- orthorhombic Ti2NiCu3 in Fddd, orthorhombic: DFT (r2SCAN) energy above hull (E_hull) 77 meV/atom, cohesive energy Ec 4.43 eV per atom, Fermi-level density of states 0.28 per eV per atom, bare linear specific-heat coefficient γb 4.02 mJ/(mol K²), ρ 7.46 g/cm^3
- hexagonal ordered Sc1.5Al0.5N in P63/mmc, hexagonal: DFT (r2SCAN) energy above hull (E_hull) 59 meV/atom, cohesive energy Ec 5.78 eV per atom, Fermi-level density of states 0.35 per eV per atom, bare linear specific-heat coefficient γb 2.49 mJ/(mol K²), ρ 3.62 g/cm^3